First-principles data

Hf6 In2 Rh1 in P6̄2m, #189
functional: r²SCAN
elastic constant (C11): 186 GPa
elastic constant (C12): 103 GPa
elastic constant (C13): 82.4 GPa
elastic constant (C33): 181 GPa
elastic constant (C44): 76.1 GPa

K2InBr5 in C2
functional: r²SCAN+D4
volume: 39 Å³/atom

S4 Sn1 Y2 in C2/m, #12
functional: r²SCAN+rVV10
energy above hull: 97 meV/atom
cohesive energy: 5.28 eV/atom
density: 3.86 g/cm³
formation energy with spin-orbit coupling: -1.782 eV/atom

Ag3 Au12 Cu1 in P4/mmm, #123, point defect Cu(Ag)⁰ (site 1 of 2), 32-atom cell
functional: GGA-PBEsol
density of states within about 0.4 eV of the Fermi level: 0.291 states/eV per atom

Bi1 Mg2 O4 in Fd3̄m, #227
functional: r²SCAN
highest mode slope: 6.4 cm-1/GPa
highest mode Gruneisen parameter: 1.37
least Gruneisen parameter of modes from 50 cm-1: -1.2
bulk modulus: 134 GPa

Ba4 Gd1 O8 Sb1 in Cmmm, #65
functional: r²SCAN
calculated least direct gap: 3.55 eV
calculated band gap with spin-orbit coupling: 3.32 eV

C₁₂H₃₂Cl₂MgN₄O₆ in P1̄, #2
functional: r²SCAN+rVV10
electron mass (at 21° from [10−1]): 2.5 m_e
electron mass (at 19° from [111]): 2.9 m_e
electron mass (at 15° from b): 3.6 m_e

Al2 As4 W1 in P2₁, #4
functional: r²SCAN+rVV10
net magnetic moment: 0.0 μB/atom

Ru(0001) on TiO2(100) (rutile structure)
functional: r²SCAN+rVV10
remark: this method failed a lab check: a work of adhesion's change between two substrates
work of separation: 1.38 J/m²
work of adhesion (at most twice the metal's surface energy): 1.38 J/m²
contact angle: 125 degrees

Cr2S3 in R-3c
functional: r²SCAN
other spins edge below the valence band top: 0.34 eV
other spins edge above the conduction band bottom: 0.33 eV

Pu4 S3 Se1 in Pm3̄m, #221, +2.4% biaxial strain in the (001) plane, other dimensions held
functional: LDA
density of states within about 0.2 eV of the Fermi level: 3.395 states/eV per atom
spin polarisation near the Fermi level: 89.39 %
largest spin moment on one atom: 4.829 μB
energy relative to the unstrained cell: 19.32 meV/atom
mean in-plane stress, positive in tension: 5.594 GPa

LaYS3 in P21/m
functional: r²SCAN
volume: 24 Å³/atom

Al1 Au1 Mg1 in Pnma, #62
functional: r²SCAN
nearest neighbours (Au–Al): 2.58 Å
nearest neighbours (Mg–Au): 2.86 Å

Ag1 As3 Sn2 in Cc, #9, conduction-band electrons
functional: HSE06 with spin–orbit coupling
Seebeck coefficient at 300 K (doping 1e+18 per cm³): -78 μV/K
Seebeck coefficient at 300 K (doping 1e+19 per cm³): -75 μV/K
Seebeck coefficient at 300 K (doping 1e+20 per cm³): -53 μV/K

C1 Mo2 in R3̄m, #166
functional: r²SCAN
formation energy: -0.1 eV/atom
expt.: C1 Mo2 (hexagonal, P63/mmc): formation enthalpy = -11 kcal/mol

AlSb(111)A with an Al₅C₃N(0001) overlayer, lattice match 2
functional: r²SCAN+rVV10
work of separation: 0.797 J/m²
shortest distance across: 2.18 Å
interface dipole: -1.19 eV

Bi2 La1 Li3 in P3̄m1, #164
functional: r²SCAN
gap slope with pressure: -45.9 meV/GPa
calculated gap slope with log volume: 1.79 eV
calculated least direct gap slope with log volume: 1.47 eV
hydrostatic bulk modulus: 39.1 GPa

Fr1 Li1 Mn1 Se2 in I4̄m2, #119
functional: r²SCAN+rVV10
distance to the next valence band of its spin: 0.42 eV

P2 Se6 Zr1 in R3, #146, at 300 K
functional: r²SCAN+rVV10
lattice thermal conductivity (a): 2.8 W/(m K)
lattice thermal conductivity (b): 2.8 W/(m K)
lattice thermal conductivity (c): 0.82 W/(m K)

O24 P6 Se1 Ta1 Ti2 in R3, #146
functional: r²SCANh
net magnetic moment: 0.0 μB/atom

melt-quenched amorphous Al₅₀N₅₀, point defect Alᵢ, mean over sites
functional: HSE
remark: this method missed its lab check in oxides; a learned potential made the glass; only 2 of 6 sites gave a value
vertical level above valence band (charge +2 to +1): 2.09 eV
vertical level below conduction band (charge +2 to +1): 1.31 eV

Zr2ON2 in P1, electrons
functional: HSE06 with spin–orbit coupling
Seebeck coefficient at 900 K (doping 1e+18 per cm³): -586 μV/K
Seebeck coefficient at 900 K (doping 1e+19 per cm³): -389 μV/K
Seebeck coefficient at 900 K (doping 1e+20 per cm³): -200 μV/K
Seebeck coefficient at 900 K (doping 1e+21 per cm³): -49 μV/K

Cu4 In1 Ti3 in P4/mmm, #123
functional: r²SCAN
plasma frequency: 3.49 eV
rms Fermi velocity: 3.51 ×10⁵ m/s
resistivity times mean free path: 15.2 ×10⁻¹⁶ Ω m²
lowest plasma frequency: 2.84 eV
highest plasma frequency: 3.78 eV
resistivity times mean free path along best axis: 13.2 ×10⁻¹⁶ Ω m²

2H-AgAlO₂, +2.4% biaxial strain in the (11-20) plane, other dimensions held
functional: HSE06+BSE
reflectance at 589 nm: 18.07 %
refractive index at 589 nm: 2.479

D019 WIr₃
functional: r²SCAN
shear modulus: 211 GPa
Young's modulus: 534 GPa

I41/amd Sn(100) on P21/m MoTe2(001)
functional: r²SCAN+rVV10
work of separation: 0.445 J/m²
shortest distance across: 3.22 Å
contact potential: -0.744 eV

C1 N3 Zr4 in Pm3̄m, #221, dilute-limit Cu incorporation
functional: r²SCAN
heat of solution of Cu: 1.74 eV
heat of solution of Cu at saturation: 1.86 eV
change of volume by one atom of Cu: 8.9 Å³
excess of the heat at saturation over that from the element: 0.11 eV

tetragonal SrTiO₃ in I4/mcm, #140, point defect Ni(Ti), in the growth that favours it most
functional: r²SCAN with HSE06 band edges
remark: further charges may be stable; By its imaginary polar vibration the perfect crystal would distort at 0 K, and these numbers are for the undistorted form
formation energy with Fermi level at valence band top (charge 0): 0.69 eV
formation energy with Fermi level at valence band top (charge -1): 2.18 eV
formation energy with Fermi level at valence band top (charge -2): 3.56 eV

Sb₂Te₃(0001)/BaF₂(111) interface
functional: r²SCAN+rVV10 with HSE06 band edges
valence offset (film less substrate): 4.26 eV
conduction offset (film less substrate): -4.37 eV

Mo1 Nb1 W6 in P4/mmm, #123
functional: r²SCAN
plasma energy (a): 6.5 eV
plasma energy (c): 6.4 eV

Ag1 K1 Se3 U1 in Cmcm, #63
functional: r²SCAN+rVV10
magnetisation: 0.14 T

Ho(SeO3)F in P21/c
functional: r²SCAN shifted to the HSE06 gap
remark: 4f levels left out
onset of direct absorption at 1 per μm: 6.02 eV
calculated onset above band gap: 0.16 eV
onset of direct absorption at 10 per μm: 6.09 eV
direct absorption at 589 nm: 0.00 per μm
efficiency of an ideal solar cell 0.5 μm thick by direct absorption: 0.0 %